According to r²SCAN, SrMgPdSn2 (P4/nmm) has an average imaginary part of the interband relative permittivity (800–2500 nm) of 29.
At the r²SCAN level, Hf5Sb (C2/m) shows an average imaginary part of the interband relative permittivity (800–2500 nm) of 40.
At the r²SCAN level, LuNbOs2 (P4/mmm) shows an average imaginary part of the interband relative permittivity (800–2500 nm) of 18.
According to r²SCAN, Pt2RhGa (P4/mmm) has an average imaginary part of the interband relative permittivity (800–2500 nm) of 30.
At the r²SCAN level, Hf2TiNi4Si4 (Immm) shows an average imaginary part of the interband relative permittivity (800–2500 nm) of 34.
At the r²SCAN level, Pd3Ag4 (Immm) shows an average imaginary part of the interband relative permittivity (800–2500 nm) of 19.
According to r²SCAN, LaRu2GeC (Cmcm) has an average imaginary part of the interband relative permittivity (800–2500 nm) of 28.
According to r²SCAN, Pd6AlSn2 (P-62m) has an average imaginary part of the interband relative permittivity (800–2500 nm) of 17.
At the r²SCAN level, CaGa4 (I4/mmm) shows an average imaginary part of the interband relative permittivity (800–2500 nm) of 21.
At the r²SCAN level, Sc4Pt3Cu (Pm) shows an average imaginary part of the interband relative permittivity (800–2500 nm) of 38.
At the r²SCAN level, Y4Pt5Cu (C2/m) shows an average imaginary part of the interband relative permittivity (800–2500 nm) of 41.
According to r²SCAN, B33 ZrAl has an average imaginary part of the interband relative permittivity (800–2500 nm) of 21.
According to r²SCAN, BaAuGe2 (Cmcm) has an average imaginary part of the interband relative permittivity (800–2500 nm) of 13.
At the r²SCAN level, Pd6Bi (R-3m) shows an average imaginary part of the interband relative permittivity (800–2500 nm) of 53.
At the r²SCAN level, NiRh2Se4 (C2/m) shows an average imaginary part of the interband relative permittivity (800–2500 nm) of 32.
At the r²SCAN level, Ca2Pt2InGe3 (Cm) shows an average imaginary part of the interband relative permittivity (800–2500 nm) of 27.
At the r²SCAN level, BaPdN (P4_2/mmc) shows an average imaginary part of the interband relative permittivity (800–2500 nm) of 7.1.
According to r²SCAN+rVV10, Ba2LaAl2P4 (C2/m) has an average imaginary part of the interband relative permittivity (800–2500 nm) of 6.0.
At the r²SCAN level, NbZn2Ga (P4/mmm) shows an average imaginary part of the interband relative permittivity (800–2500 nm) of 11.
According to r²SCAN, La3Ni4In4 (Immm) has an average imaginary part of the interband relative permittivity (800–2500 nm) of 37.
At the r²SCAN level, Pd6GaAs (P4/mmm) shows an average imaginary part of the interband relative permittivity (800–2500 nm) of 46.
According to r²SCAN, La2Cu3InSn4 (P-4m2) has an average imaginary part of the interband relative permittivity (800–2500 nm) of 37.
According to r²SCAN, RuRhPt (Imm2) has an average imaginary part of the interband relative permittivity (800–2500 nm) of 109.
According to r²SCAN+rVV10, AgTeSe3 (C2/m) has an average imaginary part of the interband relative permittivity (800–2500 nm) of 3.8.